Calculations on Sc2TaNbO8 (space group P1) with PBE yield a unit cell volume of 135.2 Å³, a number of formula units Z of 1 and a volume per atom of 11.26 Å³.
With PBEsol, we obtain for NaMoO2 (space group R-3m) a unit cell volume (hexagonal axes) of 122.6 Å³ and a number of formula units Z of 3.
Calculations on thorium tritelluride (ThTe3) (space group Cmcm) with rev-vdW-DF2 yield a unit cell volume (16 atoms) of 506.7 Å³.
Calculations on Pb2SnSeTe2 (space group Imm2) with r²SCAN yield a unit cell volume of 389.4 Å³ and a number of atoms in the cell of 12.
Calculations on Zr3B4N (space group R-3m) with r²SCAN yield a unit cell volume (hexagonal axes, Z = 3) of 258.0 Å³.
With HSE06, we obtain for Sr2YScAg4Zn2 (space group C222) a unit cell volume of 505.9 Å³, a number of formula units Z of 2 and a volume per atom of 25.29 Å³.
With r²SCAN, we obtain for Rb2Ba2W3O12 (space group C2) a unit cell volume of 697.3 Å³ and a number of atoms in the cell of 38.
With PBEsol, we obtain for half-Heusler LuPdBi a unit cell volume (12 atoms) of 282.0 Å³.
Calculations on CsK2At3 (space group P-3m1) with N12 yield a unit cell volume of 320.6 Å³ and a number of atoms in the cell of 6.
With PET-OMat-S (machine-learned potential), we obtain for Ba2La2MnO6 (space group I4/mmm) a unit cell volume (22 atoms) of 388.7 Å³.
Calculations on BaNi2Ga2 (space group I4/mmm) with PBEsol yield a unit cell volume of 183.5 Å³, a number of atoms in the cell of 10 and a volume per atom of 18.35 Å³.
With r²SCAN, we obtain for KNbO3 (space group R-3) a unit cell volume (hexagonal axes, 30 atoms) of 456.1 Å³.